r2SCAN+rVV10 with HSE06 band edges predicts that Sc (0001) in contact with matlockite-structured LaOBr (001) has a Schottky barrier Φ_n of 0.812 eV.

r2SCAN+rVV10 with HSE06 band edges gives a film of tetragonal Ta₂B (101) on cubic BAs (110) (remark: this method failed a lab check: a barrier's change between two metals on one substrate) a Schottky barrier Φ_n of 1.13 eV and a Schottky barrier Φ_p of 0.619 eV.

r2SCAN with HSE06 band edges predicts that CuAl/AlGaSb₂ (110) (remark: this method failed its lab check) has a Schottky barrier Φ_n of 0.49 eV and a Schottky barrier Φ_p of 0.35 eV.

r2SCAN+rVV10 with HSE06 band edges gives the Sc (0001)/single-layer PtTe₂ junction (remark: the sheet didn't stay whole; this method failed a lab check: a barrier's change between two contacts, against spectra) a Schottky barrier Φ_n of 1.02 eV and a Schottky barrier Φ_p of -0.366 eV.

r2SCAN meta-GGA predicts that TiSi(101) film on Si(001) substrate, La on the Ti site at the interface (1.69×10¹⁴ per cm²) (remark: another sort of site lies lower; an idealized interface; this method failed its lab check) has an n-type SBH of 0.33 eV and a valence-band Schottky barrier of 0.45 eV.

r2SCAN with HSE06 band edges predicts that PtSb on 4H-SiC(0001) (remark: this method failed its lab check) has a Schottky barrier Φ_n of 1.76 eV and a Schottky barrier Φ_p of 1.38 eV.

r2SCAN+rVV10 with HSE06 band edges gives Fm-3m Ca(110) on Fd-3m MgSc2S4(110) (remark: this method failed a lab check: a barrier's change between two metals on one substrate) a Schottky barrier Φ_n of 0.01 eV and a Schottky barrier Φ_p of 2.59 eV.

r2SCAN meta-GGA gives N occupying the Si site at the junction of C49 TiSi₂(131) with Si(111) (1.3×10¹⁴ per cm²) (remark: another sort of site lies lower; a nearly equal site gives another shift; an idealized interface; this method failed its lab check) an n-type SBH of 0.72 eV and a valence-band Schottky barrier of 0.06 eV.